Calculated properties

1. Li2AlBSe4 (I-4): PBEsol (remark: without LO-TO splitting) highest phonon wavenumber at q = 0 (without LO–TO splitting) 568 1/cm
2. C26H46Si2 (P-1): r2SCAN+rVV10 per-atom electron population of the occupied Si(3p) states 1.9, normalized first moment of the occupied Si 3p projected density of states about the VBM -4.23 eV, per-atom electron population of the occupied C(2p) states 3.3, normalized first moment of the occupied C 2p projected density of states about the VBM -3.69 eV, per-atom electron population of the occupied H(1s) states 0.7, normalized first moment of the occupied H 1s projected density of states about the VBM -4.56 eV
3. TaMoB3 (Cmcm): r2SCAN plasma frequency ωp 5.30 eV, root-mean-square Fermi velocity 6.04 ×10⁵ m/s, figure of merit ρ0λ 11.4 ×10⁻¹⁶ Ω m², lowest plasma frequency ωp 3.40 eV, maximum plasma energy ħω_p 6.13 eV, ρλ product along the best axis 8.66 ×10⁻¹⁶ Ω m²
4. Sn on an InGaAs2 (110) substrate: r2SCAN with HSE06 band edges (remark: this method failed a lab check: a barrier's change between two contacts on one III–V crystal; this method failed a lab check: a barrier's change between two nitrides or other such compounds on Si or Ge) n-type Schottky barrier -0.106 eV, p-type Schottky barrier 0.625 eV
5. ScSnS3 (R3): r2SCAN+rVV10 formation enthalpy -1.3 eV/atom
6. Mn-Ni-Pt compound MnNi4Pt (Cmmm): r2SCAN size of the spin moment per manganese atom with spin-orbit interaction included 3.72 μB, size of the spin moment per nickel atom with spin-orbit interaction included 0.84 μB, size of the spin moment per platinum atom with spin-orbit interaction included 0.33 μB, spin contribution to the total magnetic moment with SOC 7.11 μB per formula unit
7. ordered Sr0.5Ca0.5Te0.5Se0.5 (R3m), temperature: 600 K: r2SCAN+rVV10 lattice contribution to the thermal conductivity parallel to a 2.5 W/m-K, κph ∥ b 2.5 W/m-K, κL,c 2.8 W/m-K
8. Y3Ge5 on a Ge (001) substrate: r2SCAN with HSE06 band edges n-type Schottky barrier 0.395 eV, p-type Schottky barrier 0.258 eV
9. gadolinium telluride (Gd4Te7) (P-4m2): r2SCAN B0 58 GPa
10. LiYS2 (R-3m): r2SCAN CBM effective mass 0.49 mₑ
11. Ta-Pd-Zn compound TaPd9Zn2 (P4/mmm): r2SCAN real part of the dielectric function at 633 nm 1.3, imaginary part of the relative permittivity at 633 nm 42
12. Ca-Pd-Ag compound CaPdAg3 (P2_1/m): r2SCAN unscreened free-carrier plasma energy ħω_p 5.34 eV, minimum principal-axis bare plasma energy ħω_p,min 5.09 eV, lowest plasmon energy 8.52 eV, −Re(ε)/Im(ε) at a wavelength of 633 nm 1.2, absorptance averaged over the solar spectrum in the opaque limit 30 %, luminous transmittance of a 10 nm thick film 46 %